First-principles data

[r²SCAN+rVV10] AgHg2InS4 in I-42m: formation energy relative to the convex hull = 23 meV/atom, cohesion energy = 2.83 eV atom⁻¹, volumetric mass density = 6.27 g/cm^3, formation energy E_f calculated with spin–orbit coupling (SOC) = -0.380 eV atom⁻¹
[r²SCAN with HSE06 band edges] Ba2Hf3O8 in C2/m, substitutional N on the O site (N_O), site 4i at 0.09 0 0.4: number of unpaired electrons in the +3 charge state = 0.00, number of unpaired electrons in the +2 charge state = 1, number of unpaired electrons in the 0 charge state = 1, number of unpaired electrons in the -1 charge state = 0.00
[r²SCAN+rVV10] Ca2MgI6 in P-31m: mean atomic volume = 38.4 Å³/atom
[r2SCAN meta-GGA] In2Al5As7 in Cm, neutral In-on-As antisite (site 7 of 7), 42-atom cell, from the pure elements: energy of formation = 3.55 eV
[TM] VRuNiPt in Pmmm (remark: doubtful: it includes the strain energy of another functional's geometry): heat of formation = -0.31 eV atom⁻¹
[r²SCAN+U] Sr2CoF6 in P21/c: pressure coefficient of the band gap dE_g/dP = -8.4 meV/GPa, calculated hydrostatic deformation potential of the gap (dE_g/dlnV) = 0.31 eV, calculated change in the smallest direct energy gap per unit volumetric strain = 0.20 eV, volume dependence of the magnetic moment, ∂ln m/∂ln V = -0.01, bulk modulus under hydrostatic loading = 37.1 GPa
[r2SCAN meta-GGA] Ca6SnO8 in Fm-3m, electron trapped by its own lattice distortion (remark: no self-trapped carrier was found): self-trapping energy = 0.00 eV
[r2SCAN meta-GGA] Li3DySe3 in R-3: effective mass of electrons in the (001) plane = 0.86 mₑ, electron effective mass along the c axis = 4.1 mₑ
[r2SCAN meta-GGA] Y11Ni4Al9 in Cmmm: incompressibility = 74 GPa
[HSE06 hybrid DFT] perovskite lanthanum yttrium oxide, (1 0 0) facet, top layer 2 O, then LaO, from the bulk band edges: surface electron affinity (EA) = 0.09 eV
[r2SCAN meta-GGA] DyNiGe2 in Immm: absorptive part ε2 of the interband dielectric function averaged from 800 to 2500 nm = 25
[HSE06 hybrid DFT] Cr3Ge in Pm-3n, Ni substituting for Ge, 1 in 8 (remark: doubtful: it includes the strain energy of another functional's geometry): ΔE_sub = 1.25 eV
[r2SCAN meta-GGA] PbCdSTe in R3m, -1.5% biaxial strain in the (0001) plane: strain-induced change in total energy = 3.677 meV/atom, average of the two in-plane principal stresses (tension taken as positive) = -1.378 GPa
[r²SCAN with HSE06 band edges] ZrO2 in P42/nmc, Y on Zr's site, in the growth that favours it most: E_f(q = +1, EF = E_VBM) = 0.69 eV, E_f(q = -1, EF = E_VBM) = 2.94 eV
[r²SCAN+U+rVV10] C4H8O8V in Aea2: heat of formation = -1.06 eV atom⁻¹
[r2SCAN meta-GGA] ErTaO4 (erbium tantalate) in C2/c: average on-site IFC (Er) = 226 N/m, average on-site IFC (Ta) = 623 N/m, average on-site IFC (O) = 240 N/m
[r²SCAN+rVV10 with HSE06 band edges] rhombohedral Cs2O (0001)/β-BaB2O4 (11-20): valence band offset of the film with respect to the substrate = 3.02 eV, conduction band offset of the film with respect to the substrate = -1.44 eV
[r2SCAN meta-GGA] Ti4Ni2O in Fd-3m: bulk modulus under hydrostatic loading = 171 GPa
[r2SCAN meta-GGA] MnPdCu4 in C2/m: elastic constant C11 = 210 GPa, elastic constant C12 = 133 GPa, elastic constant C13 = 104 GPa, elastic constant C22 = 182 GPa, elastic constant C23 = 135 GPa, elastic constant C33 = 223 GPa
[HSE06 hybrid DFT] Ti2AlN in P63/mmc, -2% uniaxial strain along [1-100]: wavenumber of the lowest-lying optical phonon at the Brillouin zone centre (negative if imaginary) = 110.0 cm-1
[r2SCAN meta-GGA] CePaCo2P2 in P-3m1: total DOS at the Fermi energy calculated with SOC = 0.49 per eV per atom
[r²SCAN with HSE06 band edges] Ni2In on ZnO(10-10) (remark: this method failed its lab check): n-type Schottky barrier = 0.07 eV, p-type Schottky barrier = 2.43 eV
[HSE06 hybrid DFT] AgBi2Se3Cl in P21/m, Bi on Ag's site (remark: further charges may be stable): E(1+/2+) - E_VBM = 1.10 eV, E_CBM - E(1+/2+) = 0.00 eV, E(0/1+) - E_VBM = 1.10 eV, E_CBM - E(0/1+) = 0.00 eV
[r²SCAN+rVV10 with HSE06 band edges] Pd (111)/zinc blende-type SiC (110) interface: n-type Schottky barrier = 0.87 eV [observed: Pd on SiC (6H): Schottky barrier for electrons = 1.3 eV ((0001) face, n-type, laterally homogeneous, image-force lowering not corrected, BEEM)]